r2SCAN+U shifted to the HSE06 gap predicts that V₂O(PO₄)₂ (Pnma) has an a-axis refractive index at 589 nm of 2.16, a n (E ∥ b, λ = 589 nm) of 2.26 and a nc(589 nm) of 2.01.